Calculated properties

r²SCAN run on orthorhombic Ta2Cr4Si5 (Ibam) finished: electronic density of states at the Fermi level N(EF) = 0.52 per eV per atom
r2SCANh run on YAgBi22Al8O48 (P1) finished: calculated E_gap = 1.85 eV
r2SCAN+U run on Y2FeRuO7 (Imma) finished: bulk modulus B0 = 190 GPa
r²SCAN run on monoclinic Ga2AlCrS6 (C2/c) finished: phonon free energy Fph(50 K) = 46 meV atom⁻¹, phonon free energy Fph(100 K) = 44 meV atom⁻¹, phonon free energy Fph(200 K) = 31 meV atom⁻¹, phonon free energy Fph(298 K) = 9 meV atom⁻¹, phonon free energy Fph(600 K) = -98 meV atom⁻¹, phonon free energy Fph(1000 K) = -298 meV atom⁻¹
r2SCAN+rVV10 run on LaScSb (I4/mmm), dilute Ni solute (remark: it replaces Sb; with a chemical potential of -3.01 eV for the replaced atom) finished: dissolution energy from the elemental solute = -0.07 eV
r²SCAN run on CaZrTiIr2 (I-4m2) finished: reflectivity (450 nm) = 43 %, reflectivity (550 nm) = 43 %, reflectivity (633 nm) = 43 %, reflectivity (650 nm) = 44 %
r2SCAN+rVV10 run on triclinic C14H13Cl2NO3 (P-1) finished: C 2p electron count per atom (filled states) = 2.7, occupied C 2p band center relative to the valence band maximum = -5.51 eV, H 1s electron count per atom (filled states) = 0.6, occupied H 1s band center relative to the valence band maximum = -5.70 eV, O 2p electron count per atom (filled states) = 4.4, occupied O 2p band center relative to the valence band maximum = -4.86 eV
HSE run on monoclinic Cs3(HPO4)(H2PO4) (Cm) finished: calculated smallest valence-to-conduction band separation at the same k-point = 6.55 eV, calculated energy gap including spin-orbit interaction = 6.56 eV
HSE run on CdI2-type SiS2 (P-3m1), +3.6% shear strain between [11-20] and [0001] finished: calculated lowest direct band-gap energy E_dir = 2.849 eV
r²SCAN run on tetragonal Pd3Pt (I4/mmm) finished: Pt atomic magnetic moment μ(Pt) = 0.56 Bohr magnetons
r²SCAN run on triclinic gadolinium digermanate (P1) finished: effective mass of electrons = 2.90 m0
GGA-PBEsol run on tetragonal tricadmium diphosphide finished: ΔHf = -0.04 eV/atom; vs observed: formation enthalpy -0.208 eV/atom